DFT results

formula & space group & functional & linear specific heat coefficient γ [mJ/(mol K²)] \\
\hline
Mg$_{2}$Ni$_{3}$As (magnesium nickel arsenide) & #194 & PBEsol+DMFT & 12.696 \\